[r2SCAN] As1 P1 Rh1 (P2₁/c, #14): conduction-band effective mass at 8° from [101] = 1.1 m0, conduction-band effective mass at 7° from [10−1] = 2.0 m0, electron effective mass along b = 2.2 m0
[PBEsol] Bi2 Hf6 Zn1 (P-62m, #189): formation energy from the elements = -0.23 eV atom⁻¹
[r²SCAN+rVV10] Cmcm CrB(010) on Pm-3m SrTiO3(100): smallest cross-interface atomic separation = 1.81 Å, potential step due to the interface dipole = -0.17 eV
[r2SCAN] Au2 Ba7 Mg2 (Cmmm, #65): average volume per atom = 47.0 Å³/atom